{"compound": "LiSeO2F", "space_group": "P21/m", "method": "SevenNet-0 (machine-learned potential)", "remark": "doubtful: it relaxed to a cell whose proportions differ from the given one's by over 8%", "cell volume [Å³]": 152.6, "number of atoms in the cell": 10, "volume per atom [Å³]": 15.26}
{"compound": "RbLiGeF6", "space_group": "P312", "method": "PBEsol", "unit-cell volume [Å³]": 140.1, "number of atoms in the cell": 9}
{"compound": "Fe4Co3Pt", "space_group": "P4/mmm", "method": "EAM (force field)", "remark": "doubtful: it relaxed to a cell whose proportions differ from the given one's by over 8%", "unit cell volume (8 atoms) [Å³]": 91.41, "volume per atom [Å³]": 11.43}
{"compound": "Ir2O3", "space_group": "R-3c", "method": "HSE06", "cell volume V (hexagonal axes) [Å³]": 325.2, "number of atoms in the cell": 30}
{"compound": "F", "space_group": "P21/c", "method": "r2SCAN+D3(BJ)", "remark": "doubtful: it relaxed to a cell whose proportions differ from the given one's by over 8%", "volume of the conventional unit cell [Å³]": 52.63, "number of atoms in the cell": 4}
{"compound": "BaCaGa", "space_group": "P4/nmm", "method": "HSE06", "cell volume V [Å³]": 220.9, "number of atoms in the cell": 6}
{"compound": "InGa2Al3N6", "space_group": "P3m1", "method": "HSE06", "conventional cell volume (Z = 1) [Å³]": 138.0}
{"compound": "AlSe", "space_group": "P63mc", "method": "PET-OMat-S+D3(BJ) (machine-learned potential)", "unit cell volume [Å³]": 393.0, "number of atoms in the cell": 16, "volume per atom [Å³]": 24.56}
{"compound": "half-Heusler HfPtSn", "method": "HSE06+D3", "unit-cell volume [Å³]": 245.4, "number of atoms in the cell": 12}
{"compound": "Cd2Bi2O7", "space_group": "Fd-3m", "method": "MACE-MPA-0 (machine-learned potential)", "unit cell volume [Å³]": 1280, "number of formula units Z": 8}
{"compound": "Zr2O2SeS", "space_group": "P4/nmm", "method": "r2SCAN+rVV10", "unit cell volume (24 atoms) [Å³]": 343.0}
{"compound": "InB3P2Sb2", "space_group": "C2", "method": "PBEsol", "cell volume [Å³]": 278.3, "number of formula units Z": 2, "volume per atom [Å³]": 17.40}